Computed values

## Ba4PI2Br [P2/m]
HSE06 results
calculated band gap: 0.00 eV

## BaSbH [P1]
HSE06 results
calculated band gap: 0.97 eV

## GaMnRbF₆ [P312]
HSE06 results
calculated band gap: 5.08 eV

## Tl3Dy2AcTe6 [C2/m]
HSE06 results
remark: 4f levels left out
calculated band gap: 1.20 eV